DFT results

SnRb (space group I41/acd), temperature: 600, doping: 19
functional: r²SCAN with spin-orbit coupling
conductivity mass with 10¹⁹ electrons per cm³ at 600 K: 0.81 mₑ
peak power factor with electrons at 600 K for 10 fs: 24.4 μW/(cm K²)
peak power factor with electrons at 600 K for 10 fs along the best axis: 31.9 μW/(cm K²)
conductivity mass with 10¹⁹ holes per cm³ at 600 K: 1.55 mₑ
peak power factor with holes at 600 K for 10 fs: 5.2 μW/(cm K²)
peak power factor with holes at 600 K for 10 fs along the best axis: 5.7 μW/(cm K²)